Simulation summary

Crystal & Space group & Case & Method & Remark & Result & measured \\
\hline
intermetallic SrPtCd2 & Cmcm, No. 63 & - & DFT (r2SCAN) & - & shear modulus μ 22 GPa; Young's modulus E 59 GPa & - \\
epsilon-Ti2N & P42/mnm & +1.6% uniaxial strain along [110] & DFT (r2SCAN) & - & electronic density of states near the Fermi level (within about 0.2 eV) 0.458 states/eV per atom; Drude ħω_p (rms average over x, y and z) 3.844 eV; orientation-averaged ρλ product 13.13 10⁻¹⁶ Ω m²; ΔE vs. the undeformed cell 3.499 meV/atom; longitudinal stress in uniaxial tension (+) or compression (−) 5.660 GPa & - \\
intermetallic AgAl & P3m1, No. 156 & - & DFT (PBEsol) & - & Drude ħω_p (rms average over x, y and z) 6.833 eV; ħω_p,ab 6.951 eV; intraband plasma frequency ω_p (E ∥ c) 6.593 eV; orientation-averaged ρλ product 11.41 10⁻¹⁶ Ω m²; ab-plane ρ × λ 10.99 10⁻¹⁶ Ω m²; ρ × λ parallel to the c axis 12.37 10⁻¹⁶ Ω m² & - \\
L12 TiAl3 & Pm-3m & - & EAM (force field) & - & volume 17 A^3/atom & - \\
antifluorite Be2C & - & under biaxial strain of +3% in the (001) plane & DFT (PBEsol) & - & ρ 2.343 g cm⁻³; mean distance to the closest neighbouring atom 1.905 Å; distance from beryllium to the closest atom in its first coordination shell 1.905 Å; distance from beryllium to the furthest atom in its first coordination sphere 1.905 Å; perpendicular strain ε_⊥ along the (001) normal -0.153 % & unstrained Be2C (Fm-3m): density 2.44 g/cm³ (given as specific gravity) \\
zinc-blende GaP & F-43m & - & revTPSS & - & conduction-band effective mass 0.30 m_e & electron mass 0.25 m_e (n-type, cyclotron mass, B along [100], pulsed-field cyclotron resonance) \\
Cu3Au-type MnNi3 & - & (111) surface plane, 8.1 Å slab & MACE-MPA-0 (machine-learned potential) & - & specific surface energy 2.2 J/m^2 & - \\
Rb2KSc(BO3)2 & P-3m1 & - & hybrid DFT (HSE06) & - & calculated band gap 4.9 eV & - \\
intermetallic YNi2Zn7 & P6/mmm, No. 191 & - & DFT (r2SCAN) & - & net spin moment 0.0 μB per atom & - \\
barium magnesium aluminum silicide Ba2MgAl4Si & Pmmn, No. 59 & - & DFT (PBE) & - & ρ 3.54 g cm⁻³; formation energy with respect to competing phases 38 meV/atom; cohesive energy (E_coh) 3.21 eV/atom; D(E_F) 0.31 per eV per atom & - \\
vacancy-ordered double perovskite Cs2SnCl6 & Fm-3m, No. 225 & - & DFT (LDA) & doubtful: it includes the strain energy of another functional's geometry & formation enthalpy -1.7 eV/atom & - \\
lithium thallium phosphide Li6Tl2P & P-3m1, No. 164 & - & DFT (r2SCAN) & - & ρ 5.24 g cm⁻³; formation energy with respect to competing phases 95 meV/atom; cohesive energy (E_coh) 2.30 eV/atom; D(E_F) 0.17 per eV per atom & - \\